Na3PO4 (space group R3c), metal: Na; DFT-r2SCAN; reduction limit against Na 0.00 V; capacity for Na of the first step of reduction 0 mAh/g; oxidation limit against Na 3.23 V; capacity for Na of the first step of oxidation 163 mAh/g